Simulation summary

With r2SCAN, we obtain for Sc2WO6 (P321) a volume of the unit cell of 315.6 Å³, a number of atoms in the cell of 27 and a volume per atom of 11.69 Å³. Calculations on Mo3Te5 (Pm) with r²SCAN+rVV10 yield a unit cell volume (Z = 8) of 1643 Å³ and a volume per atom of 25.67 Å³. With r²SCAN+rVV10, we obtain for RbLuSe2 (P63/mmc) a volume of the unit cell (Z = 2) of 230.7 Å³ and a volume per atom of 28.84 Å³. Calculations on NbO (P-6m2) with MS2 yield a volume of the conventional unit cell (2 atoms) of 22.13 Å³. With PET-OMat-S (machine-learned potential), we obtain for SnSi7 (Pm) a conventional cell volume (8 atoms) of 176.5 Å³. With PBE, we obtain for LiCu3ZrSe4 (P-43m) a unit cell volume of 200.9 Å³, a number of atoms in the cell of 9 and a volume per atom of 22.32 Å³. With r2SCAN, we obtain for Ta2NiH3 (Pna21) a unit cell volume (24 atoms) of 211.0 Å³ and a volume per atom of 8.790 Å³. Calculations on HgGa2S4 (Ama2) with PET-OMAD-S (machine-learned potential) yield a volume of the unit cell (Z = 4) of 625.9 Å³. Calculations on InGaAsP (Pmm2) with PBEsol yield a volume of the unit cell (4 atoms) of 95.81 Å³ and a volume per atom of 23.95 Å³. With PBE, we obtain for GeSi9 (Cm) a unit cell volume of 416.3 Å³ and a number of formula units Z of 2. Calculations on CdGaPS (P3m1) with r2SCAN yield a cell volume V (4 atoms) of 89.96 Å³. With PBEsol, we obtain for Cd2Zn2STeSe2 (Amm2) a volume of the conventional unit cell of 410.3 Å³ and a number of atoms in the cell of 16. Calculations on MgScAuCu (F-43m) with r2SCAN yield a unit-cell volume of 275.5 Å³, a number of atoms in the cell of 16 and a volume per atom of 17.22 Å³. With r²SCAN+rVV10, we obtain for NiAs-type CrSe (remark: not the ground state) a conventional cell volume (Z = 2) of 76.00 Å³. Calculations on HfZr2MoN4 (P2/m) with r2SCAN yield a unit cell volume of 91.63 Å³, a number of atoms in the cell of 8 and a volume per atom of 11.45 Å³. With PBE, we obtain for SiSn (Imm2) a unit cell volume of 234.6 Å³, a number of formula units Z of 4 and a volume per atom of 29.32 Å³.